Computed values

| formula | system | theory | remark | Φ$_{Bn}$ [eV] | valence-band Schottky barrier [eV] |
|---|---|---|---|---|---|
| F as an interstitial at the interface of TiC(111) on 4H-SiC(0001) | 3.05×10¹⁴ per cm² | r2SCAN meta-GGA | the cell has a built-in field; a lone dopant may differ; an idealized interface; this method failed its lab check on Si and Ge | 0.74 | 1.86 |